The (110) surface of Cu2In2SeS3 [C2] was studied in r2SCAN+rVV10, where its surface semi-local DFT electron affinity (EA) equals 4.91 eV and its semilocal ionisation potential IP = E_vac − EV equals 5.20 eV. Within r2SCAN+rVV10, the (201) surface of CdAu2SiSe2S2 [C2] (remark: from the mean of two faces 0.4 eV apart) is found to have a surface semi-local DFT electron affinity (EA) of 4.13 eV and a semilocal ionisation potential IP = E_vac − EV of 6.28 eV. The (001) surface plane of monoclinic AlNbO4 [C2/m, no. 12] was studied in r2SCAN+rVV10, where its surface semi-local DFT electron affinity (EA) equals 3.56 eV and its semilocal ionisation potential IP = E_vac − EV equals 7.59 eV. Within r2SCAN+rVV10, the (11-1) surface plane of ZrSnO4 [P2/c, no. 13] (remark: about 0.5 eV less on a face of like energy) is found to have a surface semi-local DFT electron affinity (EA) of 3.61 eV and a semilocal ionisation potential IP = E_vac − EV of 7.78 eV.